(11-2) monoclinic Sr<sub>2</sub>Ca(BO<sub>3</sub>)<sub>2</sub> surface (space group C2/m), top layer O, then SrO, from the bulk band edges / HSE / surface electron affinity: 0.01 eV
(011) triclinic NbVF<sub>6</sub> surface (space group P-1), top layer F, then 2 F, from the bulk band edges / HSE / surface electron affinity: 3.93 eV
(11-20) rhombohedral Sc<sub>2</sub>PAs surface (space group R-3m), 3.8 Å thick film / HSE / surface electron affinity: 3.63 eV
(001) orthorhombic Mg<sub>6</sub>Sn<sub>2</sub>Ge surface (space group Immm), top layer Mg<sub>2</sub>Sn, then Mg<sub>2</sub>Ge, from the bulk band edges / HSE / surface electron affinity: 3.71 eV
(101) scheelite ScVO<sub>4</sub> surface, top layer O, then O, V and O, from the bulk band edges / r²SCAN / surface electron affinity: 6.69 eV
C16H17ClO2Sn (space group Cc), (010) surface, ending in H over H (out of HC), C2Cl (out of HC4Cl), H (out of H2C), C (out of HC2), HC, HC, HC (out of HC2), HC (out of H2C), O, H, HC2 (out of HC4Cl), H3C, C (out of HC), H and Sn, from the bulk band edges / HSE / surface electron affinity: 1.46 eV
(001) monoclinic CaBiCuS<sub>3</sub> surface (space group P2<sub>1</sub>/m), top layer S, then S and Bi, from the bulk band edges / HSE / surface electron affinity: 3.44 eV
(11-20) rhombohedral SnGe<sub>3</sub>Se<sub>3</sub>Te surface (space group R3m), 8.1 Å thick film / DFT-LDA / surface electron affinity: 4.31 eV